Calculated properties

Formula, Space group, Theory, Result
Cr3Te4, I-43m, DFT (r2SCAN), shear modulus 26 GPa; Young's modulus 66 GPa
Sc3Mg12Ag, P4/mmm, DFT (r2SCAN), shear modulus 23.6 GPa; Young's modulus 60.4 GPa; Poisson ratio 0.28; density 2.50 g/cm³; hydrostatic bulk modulus 46.4 GPa; universal anisotropy index 3.7
MgPd2, Pnma, DFT (r2SCAN), shear modulus 44 GPa; Young's modulus 119 GPa
Zr2TiAu, Ama2, DFT (r2SCAN), shear modulus 59.2 GPa; Young's modulus 154 GPa; Poisson ratio 0.30; density 9.08 g/cm³; hydrostatic bulk modulus 126 GPa; universal anisotropy index 0.23